EuPd2(SO4)4 (space group No. 12) was studied in DFT-r2SCAN, where its S 3p orbital occupancy per atom equals 1.2, its centroid of the occupied S 3p PDOS (EF = 0) equals -6.91 eV, its O 2p orbital occupancy per atom equals 4.8 and its centroid of the occupied O 2p PDOS (EF = 0) equals -3.71 eV.
Y2ZnSnGe (space group No. 59) was studied in DFT-r2SCAN, where its Y 4d orbital occupancy per atom equals 2.0, its centroid of the occupied Y 4d PDOS (EF = 0) equals -2.21 eV, its Zn 3d orbital occupancy per atom equals 9.9, its centroid of the occupied Zn 3d PDOS (EF = 0) equals -7.68 eV, its Sn 5s orbital occupancy per atom equals 1.5 and its centroid of the occupied Sn 5s PDOS (EF = 0) equals -7.55 eV.
Sr2Zn2O2TeS (space group No. 156) was studied in DFT-r2SCAN, where its Zn 3d orbital occupancy per atom equals 10, its centre of gravity of the occupied Zn 3d states with respect to the top of the valence band equals -6.93 eV, its O 2p orbital occupancy per atom equals 5.4, its centre of gravity of the occupied O 2p states with respect to the top of the valence band equals -2.78 eV, its Te 5s orbital occupancy per atom equals 1.9 and its centre of gravity of the occupied Te 5s states with respect to the top of the valence band equals -11.23 eV.
Within DFT-r2SCAN, La6Au2In (space group No. 71) is found to have an In 5s orbital occupancy per atom of 1.2, a centroid of the occupied In 5s PDOS (EF = 0) of -5.36 eV, an In 5p orbital occupancy per atom of 2.3 and a centroid of the occupied In 5p PDOS (EF = 0) of -1.38 eV.
Within DFT-r2SCAN, ZrPtAg (space group No. 107) is found to have a Zr 4d orbital occupancy per atom of 3.0, a centroid of the occupied Zr 4d PDOS (EF = 0) of -2.94 eV, a Pt 5d orbital occupancy per atom of 9.0, a centroid of the occupied Pt 5d PDOS (EF = 0) of -3.58 eV, an Ag 4d orbital occupancy per atom of 9.7 and a centroid of the occupied Ag 4d PDOS (EF = 0) of -5.53 eV.
Within DFT-r2SCAN, Na2Ge3P3 (space group No. 12) is found to have a Ge 4s orbital occupancy per atom of 1.4, a centre of gravity of the occupied Ge 4s states with respect to the top of the valence band of -8.57 eV, a Ge 4p orbital occupancy per atom of 2.6, a P 3p orbital occupancy per atom of 3.8 and a centre of gravity of the occupied P 3p states with respect to the top of the valence band of -2.78 eV.
Within DFT-r2SCAN, BaSrAu2Ga2 (space group P-3m1) is found to have a Ba 5p orbital occupancy per atom of 6.0, a centroid of the occupied Ba 5p PDOS (EF = 0) of -13.83 eV, an Au 5d orbital occupancy per atom of 9.7, a centroid of the occupied Au 5d PDOS (EF = 0) of -4.76 eV, a Ga 4s orbital occupancy per atom of 1.6 and a centroid of the occupied Ga 4s PDOS (EF = 0) of -6.12 eV.
Within DFT-r2SCAN, TiSi2O6 (space group No. 15) is found to have a Ti 3d orbital occupancy per atom of 1.9, a centre of gravity of the occupied Ti 3d states with respect to the top of the valence band of -3.15 eV, a Si 3p orbital occupancy per atom of 0.9, a centre of gravity of the occupied Si 3p states with respect to the top of the valence band of -4.31 eV, an O 2p orbital occupancy per atom of 5.1 and a centre of gravity of the occupied O 2p states with respect to the top of the valence band of -2.50 eV.